Simulation summary

[r2SCAN] Hf3Ga2Al2 (Immm): Hf 5d contribution to N(EF) in states per eV per Hf atom = 0.48, Ga 4s contribution to N(EF) in states per eV per Ga atom = 0.010, Ga 4p contribution to N(EF) in states per eV per Ga atom = 0.11, Al 3p contribution to N(EF) in states per eV per Al atom = 0.097
[r2SCAN] chromium dioxide (I4/m): E_form = -2.10 eV/atom [experiment: CrO2 (P42/mnm): formation enthalpy = -598 kJ/mol, or -2.066 eV/atom (298 K)]
[r2SCAN+rVV10] vanadium(V) oxyfluoride (P2_1/c): effective hole mass for density of states calculations = 10 m0, effective density of states at the valence band edge at 300 K = 8.3e+20 cm⁻³, ΔE(VB1–VB2) = 0.00 eV
[HSE06] CsFeSbF6 (P1): calculated Eg^dir = 4.09 eV, calculated electronic band gap Eg with SOC included = 4.05 eV
[r2SCAN] BaPt2In (P6_3/mmc): mean atomic volume = 26.1 Å³/atom
[r2SCAN+rVV10] CaMnO3(001) [Pnma] grown on Te(10-10) [P3_121]: work of interfacial separation = 0.65 J/m2, minimum interfacial distance = 2.51 Å, interfacial dipole shift = 0.51 eV
[r2SCAN] BaCaSn3 (001) surface (Cmce), 2 Ba termination above BaSn and, on the other side, BaSn termination above 2 Sn: surface energy γ̄ (mean of top and bottom surfaces) = 0.61 J/m2, tensile surface stress averaged over both faces and all in-plane directions = 0.4 N/m
[HSE06] 2H-MoS2 (P63/mmc), vacancy of Mo next to interstitial H (remark: shallow levels aren't counted): q_max (most positive stable charge) = 0 e